Formula & Space group & Functional & Electronic density of states near the Fermi level (within about 0.4 eV) [states/eV per atom] \\
\hline
TiNb$_{3}$CN$_{3}$ & Pm$\bar{3}$m & OFR2 & 0.470 \\